Computed values

MgHfAu2 in Fm-3m, #225
functional: GGA-PBEsol
unit cell volume (16 atoms): 287.9 Å³